Task: estimate the r2SCAN result for Cs2Pu3RuO12 [C2/m].
Answer: E_hull 75 meV/atom, cohesion energy 5.20 eV/atom and ρ 6.76 g cm⁻³

Q: What does r2SCAN give for rhombohedral magnesium nitride chloride [R-3m]?
A: The E_hull is 5 meV/atom, the cohesion energy is 3.76 eV/atom and the ρ is 2.92 g cm⁻³.

Q: What does r²SCAN+rVV10 give for monoclinic BaGeTe2 [C2/c]?
A: The E_hull is 141 meV/atom, the cohesion energy is 3.81 eV/atom, the ρ is 5.08 g cm⁻³ and the DFT+SOC formation energy is -0.976 eV/atom.

Q: What does r2SCAN give for alpha′-europium orthosilicate?
A: The E_hull is 10 meV/atom, the cohesion energy is 6.13 eV/atom and the ρ is 6.84 g cm⁻³.
Measurements on Eu2SiO4 (monoclinic, P21/c) find a density of 6.67 g/cm³ (single crystal, 293 K).

Task: estimate the r²SCAN+rVV10 result for trigonal RbLiNpBr6 [P-31c].
Answer: E_hull 34 meV/atom, cohesion energy 3.56 eV/atom, ρ 4.16 g cm⁻³ and DFT+SOC formation energy -1.746 eV/atom

Task: estimate the r2SCAN result for Y2SnF8 [C2/m].
Answer: E_hull 60 meV/atom, cohesion energy 5.54 eV/atom, ρ 5.20 g cm⁻³ and DFT+SOC formation energy -3.855 eV/atom

Task: estimate the r²SCAN+rVV10 result for C12H13NO3 [P21].
Answer: E_hull 186 meV/atom, cohesion energy 4.94 eV/atom and ρ 1.42 g cm⁻³

Q: What does r²SCAN+rVV10 give for Be2(PO4)(OH)·2H2O [P21/c]?
A: The E_hull is 0.0 meV/atom, the cohesion energy is 4.82 eV/atom and the ρ is 2.07 g cm⁻³.

Task: estimate the r²SCAN+rVV10 result for orthorhombic HfGeS4 [Cmc21].
Answer: E_hull 84 meV/atom, cohesion energy 4.86 eV/atom, ρ 4.86 g cm⁻³ and DFT+SOC formation energy -1.016 eV/atom

Q: What does r²SCAN+U give for monoclinic CaCe(CO3)2F [C2/c]?
A: The E_hull is 0.0 meV/atom and the ρ is 3.98 g cm⁻³.
Experimentally, it has a density of 3.99 g/cm³ (synchysite-(Ce), calculated from X-ray cell).

Q: What does r²SCAN+rVV10 give for rhombohedral RbK2YCl6 [R3]?
A: The E_hull is 45 meV/atom, the cohesion energy is 3.96 eV/atom and the ρ is 2.33 g cm⁻³.

Task: estimate the r2SCAN result for cubic GaPaF6 [Fm-3m].
Answer: E_hull 181 meV/atom, cohesion energy 5.19 eV/atom, ρ 3.34 g cm⁻³ and DFT+SOC formation energy -3.398 eV/atom